DFT results

RuSb4 (C2/c) by r²SCAN+rVV10 => 400–700 nm absorption cross section per volume of a sphere in water in the small-particle limit 7.3 μm²/μm³, 700–1350 nm absorption cross section per volume of a sphere in water in the small-particle limit 2.1 μm²/μm³
Ti5NiZn4 (P4/mmm) by DFT (r2SCAN) => 400–700 nm absorption cross section per volume of a sphere in water in the small-particle limit 15 μm²/μm³, 700–1350 nm absorption cross section per volume of a sphere in water in the small-particle limit 6.5 μm²/μm³
NbV$_2$Ru$_3$ (#123) by DFT (r2SCAN) => 400–700 nm absorption cross section per volume of a sphere in water in the small-particle limit 6.4 μm²/μm³, 700–1350 nm absorption cross section per volume of a sphere in water in the small-particle limit 3.1 μm²/μm³
AuGeS (#38) by DFT (r2SCAN) => 400–700 nm absorption cross section per volume of a sphere in water in the small-particle limit 13 μm²/μm³, 700–1350 nm absorption cross section per volume of a sphere in water in the small-particle limit 12 μm²/μm³
La$_2$Pd$_5$Ga$_4$ (#69) by DFT (r2SCAN) => 400–700 nm absorption cross section per volume of a sphere in water in the small-particle limit 23 μm²/μm³, 700–1350 nm absorption cross section per volume of a sphere in water in the small-particle limit 5.7 μm²/μm³
Ca$_8$Pd$_3$Ag$_2$ (#65) by DFT (r2SCAN) => 400–700 nm absorption cross section per volume of a sphere in water in the small-particle limit 52 μm²/μm³, 700–1350 nm absorption cross section per volume of a sphere in water in the small-particle limit 4.9 μm²/μm³
LuPdIn (#189) by DFT (r2SCAN) => 400–700 nm absorption cross section per volume of a sphere in water in the small-particle limit 19 μm²/μm³, 700–1350 nm absorption cross section per volume of a sphere in water in the small-particle limit 5.7 μm²/μm³
CaMg$_5$Sn$_2$ (#71) by DFT (r2SCAN) => 400–700 nm absorption cross section per volume of a sphere in water in the small-particle limit 10 μm²/μm³, 700–1350 nm absorption cross section per volume of a sphere in water in the small-particle limit 3.4 μm²/μm³
Ta$_2$NiRh$_2$ (#36) by DFT (r2SCAN) => 400–700 nm absorption cross section per volume of a sphere in water in the small-particle limit 8.0 μm²/μm³, 700–1350 nm absorption cross section per volume of a sphere in water in the small-particle limit 5.4 μm²/μm³
Ba2IrZn2 (C2/m) by DFT (r2SCAN) => 400–700 nm absorption cross section per volume of a sphere in water in the small-particle limit 19 μm²/μm³, 700–1350 nm absorption cross section per volume of a sphere in water in the small-particle limit 7.5 μm²/μm³
Mg$_2$Ag$_9$Zn (#123) by DFT (r2SCAN) => 400–700 nm absorption cross section per volume of a sphere in water in the small-particle limit 30 μm²/μm³, 700–1350 nm absorption cross section per volume of a sphere in water in the small-particle limit 0.53 μm²/μm³
Y$_3$Mg$_3$Pd$_2$Zn (#189) by DFT (r2SCAN) => 400–700 nm absorption cross section per volume of a sphere in water in the small-particle limit 22 μm²/μm³, 700–1350 nm absorption cross section per volume of a sphere in water in the small-particle limit 5.3 μm²/μm³
CaPtN (#131) by DFT (r2SCAN) => 400–700 nm absorption cross section per volume of a sphere in water in the small-particle limit 32 μm²/μm³, 700–1350 nm absorption cross section per volume of a sphere in water in the small-particle limit 4.3 μm²/μm³
Mg$_{16}$GaAl$_{12}$ (#217) by DFT (r2SCAN) => 400–700 nm absorption cross section per volume of a sphere in water in the small-particle limit 4.9 μm²/μm³, 700–1350 nm absorption cross section per volume of a sphere in water in the small-particle limit 1.5 μm²/μm³
Ti$_2$NbFe$_5$B$_2$ (#127) by DFT (r2SCAN) => 400–700 nm absorption cross section per volume of a sphere in water in the small-particle limit 7.8 μm²/μm³, 700–1350 nm absorption cross section per volume of a sphere in water in the small-particle limit 1.8 μm²/μm³
LaAuSn (#186) by DFT (r2SCAN) => 400–700 nm absorption cross section per volume of a sphere in water in the small-particle limit 16 μm²/μm³, 700–1350 nm absorption cross section per volume of a sphere in water in the small-particle limit 2.1 μm²/μm³